DFT results

A neutral phosphorus vacancy in sarcopside-type Ni3(PO4)2 (P-rich) was studied in r²SCAN+U, where its defect formation energy without geometry optimisation equals 15.44 eV and its change in total magnetization equals 1 μB.
Within r²SCAN+rVV10, a neutral carbon vacancy in Sc7CBr12 in R3 (C-rich) is found to have a defect formation energy without geometry optimisation of 3.32 eV and a change in total magnetization of 4 μB.
A neutral Sn vacancy in Sc2SnO2 in I4/mmm (Sn-rich) was studied in r²SCAN, where its defect formation energy without geometry optimisation equals 1.37 eV and its change in total magnetization equals 0.0 μB.
Within r²SCAN+rVV10, a neutral S vacancy in CsEuSiS4 in P212121 (site 4a at 0.07 0.75 0.86, S-rich) is found to have a defect formation energy without geometry optimisation of 2.03 eV and a change in total magnetization of 2 μB.
Within r²SCAN, a neutral oxygen vacancy in Ba3CaRhO6 in R-3c (O-rich) is found to have a defect formation energy without geometry optimisation of 4.15 eV and a change in total magnetization of -2 μB.
Within r²SCAN, a neutral zinc vacancy in Zr2Zn in I4/mmm (Zn-rich) is found to have a defect formation energy without geometry optimisation of 1.59 eV and a change in total magnetization of 0.0 μB.
Within r²SCAN, a neutral C vacancy in Al8C3N4 in R-3m (site 6c at 0 0 0.19, C-rich) is found to have a defect formation energy without geometry optimisation of 1.04 eV.
Within r²SCAN, a neutral scandium vacancy in YScZnAl in F-43m (Sc-rich) is found to have a defect formation energy without geometry optimisation of 2.32 eV.
A neutral lanthanum vacancy in CaCu5-type LaNi5 (La-rich) was studied in r²SCAN, where its defect formation energy without geometry optimisation equals 5.08 eV.
Within r²SCAN+rVV10, a neutral copper vacancy in CuBe2GaTe4 in I-42m (Cu-rich) is found to have a defect formation energy without geometry optimisation of 0.58 eV.
A neutral Ba vacancy in BaAgSeF in P4/nmm (Ba-rich) was studied in r²SCAN, where its defect formation energy without geometry optimisation equals 7.83 eV and its change in total magnetization equals 0.0 μB.
Within r²SCAN, a neutral Ti vacancy in TiMnGe in P-62m (Ti-rich) is found to have a defect formation energy without geometry optimisation of 3.34 eV and a change in total magnetization of 0.8 μB.
A neutral O vacancy in CaZn2Si2O7·H2O in Aea2 (site 4a at 0 0 0.27, O-rich) was studied in r²SCAN, where its defect formation energy without geometry optimisation equals 6.47 eV and its change in total magnetization equals 0.0 μB.
Within r²SCAN+rVV10, a neutral oxygen vacancy in C2H5KN3O4PS in P-1 (site 2i at 0.39 0.79 0.92, O-rich) is found to have a defect formation energy without geometry optimisation of 6.55 eV and a change in total magnetization of 0.0 μB.
Within r²SCAN, a neutral copper vacancy in NiRhCuZn in F-43m (Cu-rich) is found to have a defect formation energy without geometry optimisation of 1.62 eV and a change in total magnetization of -1 μB.
Within r²SCAN+rVV10, a neutral selenium vacancy in Sb4Se3S3 in P21/m (site 2e at 0.44 0.25 0.37, Se-rich) is found to have a defect formation energy without geometry optimisation of 2.03 eV and a change in total magnetization of 0.0 μB.
A neutral Co vacancy in Co23B6 in Fm-3m (site 4a at 0 0 0, Co-rich) was studied in r²SCAN, where its defect formation energy without geometry optimisation equals 0.96 eV and its change in total magnetization equals -1.1 μB.
A neutral boron vacancy in Mg2B25 in P-4n2 (site 2b at 0 0 0.5, B-rich) was studied in r²SCAN, where its defect formation energy without geometry optimisation equals 3.38 eV and its change in total magnetization equals -2.8 μB.
Within r²SCAN, a neutral Al vacancy in LaAgAl in Pnma (Al-rich) is found to have a defect formation energy without geometry optimisation of 1.45 eV and a change in total magnetization of 0.0 μB.
Within r²SCAN, a neutral nitrogen vacancy in GaAl3N4 in Pm (site 1b at 0.87 0.5 0.83, N-rich) is found to have a defect formation energy without geometry optimisation of 5.48 eV and a change in total magnetization of 1 μB.
A neutral yttrium vacancy in Y2ZnSe4 spinel (Y-rich) was studied in r²SCAN+rVV10, where its defect formation energy without geometry optimisation equals 9.10 eV and its change in total magnetization equals 1 μB.
Within r²SCAN+rVV10, a neutral thallium vacancy in TlGdSe2 in R-3m (Tl-rich) is found to have a defect formation energy without geometry optimisation of 1.21 eV.
A neutral S vacancy in ZnAlPS in R3m (S-rich) was studied in r²SCAN, where its defect formation energy without geometry optimisation equals 4.62 eV and its change in total magnetization equals 0.0 μB.
Within r²SCAN, a neutral copper vacancy in orthorhombic Cu2ZnSiSe4 (Cu-rich) is found to have a defect formation energy without geometry optimisation of 0.25 eV.
Within r²SCAN+rVV10, a neutral selenium vacancy in SrGaAlSe4 in P4/nbm (Se-rich) is found to have a defect formation energy without geometry optimisation of 3.77 eV and a change in total magnetization of 0.0 μB.
A neutral erbium vacancy in ErSi in Cmcm (Er-rich) was studied in r²SCAN, where its defect formation energy without geometry optimisation equals 3.58 eV.
Within r²SCAN, a neutral B vacancy in MnFe4B2P in I4/mcm (B-rich) is found to have a defect formation energy without geometry optimisation of 1.40 eV and a change in total magnetization of 0.5 μB.
A neutral S vacancy in Rh3In2S2 in R-3m (S-rich) was studied in r²SCAN, where its defect formation energy without geometry optimisation equals 3.11 eV and its change in total magnetization equals 0.0 μB.
A neutral Co vacancy in Ta3Co3C in Fd-3m (site 32e at 0.2 0.2 0.2, Co-rich) was studied in r²SCAN, where its defect formation energy without geometry optimisation equals 2.17 eV.
A neutral Ba vacancy in BaAgAs in P63/mmc (Ba-rich) was studied in r²SCAN+rVV10, where its defect formation energy without geometry optimisation equals 4.07 eV and its change in total magnetization equals 0.0 μB.
A neutral Ni vacancy in Cr2NiB2 in Immm (Ni-rich) was studied in r²SCAN, where its defect formation energy without geometry optimisation equals 2.22 eV and its change in total magnetization equals 0.0 μB.
A neutral cerium vacancy in CeNi2Sb2 in P4/nmm (Ce-rich) was studied in r²SCAN, where its defect formation energy without geometry optimisation equals 4.26 eV and its change in total magnetization equals 1.2 μB.